Calculated properties

PBEsol run on Be36V3Ta8Mg2C30 (P4/mmm, #123) finished: shear modulus μ = 206 GPa, E-modulus = 475 GPa
r²SCAN run on Au6In2Si (R-3m) finished: number of electrons in occupied 5d states per Au atom = 9.7, gold 5d band centre (filled states only, Fermi level at zero) = -4.83 eV, number of electrons in occupied 5s states per In atom = 1.5, indium 5s band centre (filled states only, Fermi level at zero) = -5.22 eV, number of electrons in occupied 5p states per In atom = 2.1, indium 5p band centre (filled states only, Fermi level at zero) = -3.96 eV
r²SCAN run on ordered MgPdIn0.5Ga0.5 (Pmc21, #26) finished: (ρλ)_max (worst transport axis) = 19.5 ×10⁻¹⁶ Ω m²
r²SCAN run on TlAg2AlF6 (R-3) finished: ΔEf = -2.41 eV per atom
r²SCAN+U+rVV10 run on O1-CoO2 (P-3m1, #164) finished: average Bader volume per Co atom = 6.7 Å3, average Bader volume per O atom = 11.4 Å3
r²SCAN+U+rVV10 run on MnSn2B2O6 (C2/m, #12) finished: elastic constant C44 = 8.5 GPa, elastic constant C55 = 16.6 GPa, elastic constant C66 = 21.6 GPa, elastic constant C15 = -6.1 GPa, elastic constant C25 = 1.1 GPa, elastic constant C35 = -2.0 GPa
r²SCAN+rVV10 run on Hf5O2 (C2/c), (510) surface finished: workfunction = 3.94 eV
r²SCAN+rVV10 with HSE06 band edges run on AlK3As2 (P-1, #2), vacancy on the As sublattice (VAs), site 2i at 0.13 0.91 0.54, in the growth that favours it most (remark: further charges may be stable) finished: charge-state +3 formation energy (EF at the VB maximum) = -0.54 eV, charge-state +2 formation energy (EF at the VB maximum) = -0.41 eV, charge-state +1 formation energy (EF at the VB maximum) = 0.16 eV, charge-state 0 formation energy (EF at the VB maximum) = 1.28 eV